First-principles data

When L12 ZrAl3 is calculated with r2SCAN-L, the volume of the unit cell (Z = 1) is 67.59 Å³.